We ran r²SCAN on Y$_{2}$Ag$_{7}$ (Cmcm, #63) and found that its volume of the conventional unit cell (Z = 4) is 719.3 Å³.

We ran PW91 on Au$_{3}$Cd$_{2}$ (C2/m, #12) and found that its cell volume (10 atoms) is 190.3 Å³ and its volume per atom is 19.03 Å³.

We ran r²SCAN on Bi$_{31}$RuO$_{32}$Se$_{16}$ (P4mm, #99) and found that its conventional cell volume (80 atoms) is 1486 Å³.

We ran r²SCAN on NbMo14Cr (P4/mmm) and found that its unit cell volume (Z = 1) is 248.5 Å³.

When Sr7Al2Se9 (P312) is calculated with r2SCAN+rVV10, the unit cell volume is 554.9 Å³, the number of atoms in the cell is 18 and the volume per atom is 30.83 Å³.

When AgCu$_{2}$Sn (Pmn2$_{1}$, #31) is calculated with PET-OMAD-S (machine-learned potential), the unit cell volume (8 atoms) is 122.3 Å³.

We ran r²SCAN on CdZnPb$_{2}$Bi$_{4}$ (I$\bar{4}$, #82) and found that its unit cell volume (16 atoms) is 606.8 Å³ and its volume per atom is 37.92 Å³.

We ran r²SCAN on NiAs-type titanium monosulfide and found that its unit cell volume is 59.31 Å³ and its number of formula units Z is 2.

When CuMg$_{4}$O$_{5}$ (P2$_{1}$/m, #11) is calculated with r2SCAN+U, the cell volume (Z = 2) is 188.6 Å³.

We ran vdW-DF-cx on cubic SrHfO3 (Pm-3m) and found that its volume of the unit cell is 69.43 Å³ and its number of formula units Z is 1.

We ran PET-OMat-S (machine-learned potential) on Sr$_{2}$NiCu (P6$_{3}$/mmc, #194) and found that its unit cell volume is 236.1 Å³ and its number of atoms in the cell is 8.

We ran r²SCAN on Ta$_{2}$NbRu$_{3}$ (Pmma, #51) and found that its unit cell volume (12 atoms) is 188.9 Å³ and its volume per atom is 15.74 Å³.